1. Cs1 Ge1 S4 Sm1 [No. 19]: r2SCAN+rVV10 sulfur 3p occupation number per atom 4.7, mean energy of the filled sulfur 3p states measured from the valence band edge -1.68 eV
2. B20 manganese monosilicide [No. 198]: optB88-vdW calculated E_gap 0.00 eV [experiment: band gap 0 eV (a metal, no gap)]
3. P6 Sn2 Sr5 [No. 55], 600 K: r2SCAN+rVV10 frequency ω at which the normalized cumulative κL reaches 50% 48 1/cm, frequency ω at which the normalized cumulative κL reaches 90% 113 1/cm
4. Ga1 La1 Ni2 Sb1 [No. 129]: r²SCAN absorption cross section per unit volume of a small sphere in water from 400 to 700 nm 20 μm²/μm³, absorption cross section per unit volume of a small sphere in water from 700 to 1350 nm 7.8 μm²/μm³
5. Ta with P in solid solution (450 K): r²SCAN ΔG_seg at grain boundaries -2.100 eV, grain boundary segregation energy for the lowest-energy site -3.040 eV, solute relaxation volume -5.830 Å^3
6. La4GaSiN [Cmcm]: r²SCAN ΔEf -0.85 eV/atom
7. Ir1 Rh1 Ta1 Zn1 [No. 119], uniaxially strained by -0.75% along [001]: PET-OMat-S (machine-learned potential) min. optical phonon freq. at Γ (imag. as negative) 124.3 1/cm
8. Al1 In4 P4 Sb1 [No. 160], uniaxially strained by -0.5% along [0001]: GGA-PBEsol E_strain 0.213 meV atom⁻¹, applied uniaxial stress (σ > 0 for tension) -0.513 GPa
9. Ir1 Ni2 O6 Tl1 [No. 146]: r2SCAN+U Tl 6s contribution to N(EF) in states per eV per Tl atom 0.064, Tl 6p contribution to N(EF) in states per eV per Tl atom 0.025, Ni 3d contribution to N(EF) in states per eV per Ni atom 0.041, Ir 5d contribution to N(EF) in states per eV per Ir atom 0.81, O 2p contribution to N(EF) in states per eV per O atom 0.12
10. C2 S1 Ti4 Zn1 [No. 187]: r²SCAN absorption cross section per unit volume of a small sphere in water from 400 to 700 nm 15 μm²/μm³, absorption cross section per unit volume of a small sphere in water from 700 to 1350 nm 6.5 μm²/μm³
11. Er1 Tl1 [No. 221]: r²SCAN ΔEf -0.41 eV/atom
12. Be1 Nb1 Si1 [No. 194]: r²SCAN volume 12.9 Å^3/atom